crystal & symmetry & case & functional & remark & result \\
\hline
CaSeO4·2H2O & C2/c & - & r²SCAN+rVV10 shifted to the HSE06 gap & - & refractive index at long wavelengths 1.61; electronic permittivity 2.59; refractive index at 589 nm 1.62; birefringence at long wavelengths 0.020; birefringence at 589 nm 0.022; Abbe number 63 \\
BaRuTeO6 & P312 & at 300 K & r²SCAN & - & median free path (heat carriers) 23 nm; median speed (heat carriers) 2.5 km/s; median lifetime (heat carriers) 11 ps \\
anorpiment (As2S3) & P-1 & As on S's site, site 2i at 0.5 0.12 0.76 & r²SCAN+rVV10 with HSE06 band edges & - & unpaired electrons (charge +1) 0.00; unpaired electrons (charge 0) 1; unpaired electrons (charge -1) 0.00 \\
Sr2Ni4InSn3 & P-4m2 & - & r²SCAN & - & plasma frequency 4.22 eV; rms Fermi velocity 4.73 ×10⁵ m/s; resistivity times mean free path 13.5 ×10⁻¹⁶ Ω m²; lowest plasma frequency 3.38 eV; highest plasma frequency 4.59 eV; resistivity times mean free path along best axis 11.1 ×10⁻¹⁶ Ω m² \\
Pd3Co2AgIn2 & R3m & - & SevenNet-0 (machine-learned potential) & - & elastic constant C11 156.0 GPa; elastic constant C12 127.3 GPa; elastic constant C13 114.3 GPa; elastic constant C33 150.6 GPa; elastic constant C44 -4.14 GPa \\
Sc2VO5 (scandium vanadium oxide) & P1 & - & HSE06 & the magnetic order is undecided & largest atomic moment 1.50 μB; magnetisation 0.13 T; lead of parallel spins over the best other order 2 meV per magnetic atom \\
Sc5SbTe5 & C2/m & - & the RPA on formation and cohesion (on r²SCAN's orbitals) & - & cohesive energy by the RPA 4.35 eV per atom; formation energy by the RPA -1.30 eV per atom \\
intermetallic SrHfTiIr2 & I-4m2 & - & r²SCAN & - & plasma frequency 2.71 eV; rms Fermi velocity 2.82 ×10⁵ m/s; resistivity times mean free path 22.5 ×10⁻¹⁶ Ω m²; lowest plasma frequency 2.53 eV; highest plasma frequency 3.05 eV; resistivity times mean free path along best axis 17.5 ×10⁻¹⁶ Ω m² \\
SrMgIn4Pd2 & Immm & - & r²SCAN & - & mean distance from In to its 2 nearest neighbours 2.772 Å \\
CeOs4B4 (cerium osmium boride) & P4_2/n & (001) face, top layer Os2B2, then Ce & r²SCAN & - & work function 4.21 eV \\
intermetallic NaCaAg4 & F-43m & - & r²SCAN & - & magnetic moment 0.00 μB per atom \\
intermetallic HfCoRh4Zn2 & P4/mmm & - & r²SCAN & - & states at the Fermi level per eV per atom of its element (Hf 5d) 0.21; states at the Fermi level per eV per atom of its element (Co 3d) 1.48; states at the Fermi level per eV per atom of its element (Rh 4d) 0.73; states at the Fermi level per eV per atom of its element (Zn 3d) 0.010 \\
Zr5Ga3S (zirconium gallium sulfide) & P6_3/mcm & - & r²SCAN & - & elastic constant (C11) 244 GPa; elastic constant (C12) 77.0 GPa; elastic constant (C13) 69.3 GPa; elastic constant (C33) 200 GPa; elastic constant (C44) 78.2 GPa \\
intermetallic CoNi2Ga & P4/mmm & - & LDA & - & volume 10.6 Å³ per atom \\
Sc3Co2Si3 & Cmcm & (001) surface, ending in ScSi over Sc & r²SCAN & - & work function 3.53 eV \\
Ce2Ac3UN6 (cerium actinium uranium nitride) & C2/m & - & r²SCAN & - & resistivity times mean free path along worst axis 79.2 ×10⁻¹⁶ Ω m² \\